First-principles data

1. ZnBeO2 (space group Pmc21): r2SCAN conventional cell volume 72.48 Å³, number of atoms in the cell 8
2. Cd3GeO5 (space group P4/nmm): r2SCAN unit cell volume 245.2 Å³, number of formula units Z 2, volume per atom 13.62 Å³